| formula | symmetry | functional | result |
|---|---|---|---|
| SnSSe | P2/m | PBE+D3(BJ) | unit cell volume (6 atoms) 144.6 Å³ |
| Sn3PbS8 | R-3 | PET-OMat-S (machine-learned potential) | unit cell volume (hexagonal axes, Z = 3) 974.6 Å³ |
| Ti2GaN MAX phase | - | r2SCAN+rVV10 | cell volume V 102.4 Å³; number of atoms in the cell 8; volume per atom 12.80 Å³ |
| VCrB8 | P2/m | r²SCAN | volume of the unit cell (10 atoms) 75.40 Å³ |
| L10 NiCu | P4/mmm | LDA | unit cell volume (2 atoms) 21.01 Å³; volume per atom 10.50 Å³ |
| Y3AuNiCuAl3 | P-6 | MS0 | cell volume V (Z = 1) 173.8 Å³ |
| PdGeSe4 | P2/m | r2SCAN+D3(BJ) | unit cell volume (Z = 1) 134.6 Å³; volume per atom 22.44 Å³ |
| AlB2-type hafnium diboride | P6/mmm | LDA | unit cell volume 28.62 Å³; number of atoms in the cell 3 |